formula & space group & method & result \\
\hline
MgZrIrRh & F-43m, cubic & hybrid DFT (HSE06) & D(E) averaged from about 0.2 eV below to about 0.2 eV above EF 0.099 states/eV per atom; Voigt–Reuss–Hill shear modulus 84.56 GPa; Young's modulus E in the Hill approximation 219.7 GPa; C11 272.5 GPa; C12 136.9 GPa; C44 98.03 GPa \\
Ti2TaS5Se & P3m1, trigonal & HSE06+D3(BJ) & D(E) averaged from about 0.2 eV below to about 0.2 eV above EF 0.235 states/eV per atom \\